DFT results

Formula, Symmetry, Method, Quasiparticle weight at the valence band maximum, Quasiparticle weight at the conduction band minimum
Mg3HgO4, "Cmmm, #65", GW (G0W0@r²SCAN), 0.76, 0.82
LaTi3O7, "P2_1/m, #11", GW (G0W0@r²SCAN), 0.64, 0.67
Cu2Mn3O8, C2/m, GW (G0W0@r²SCAN), 0.66, 0.65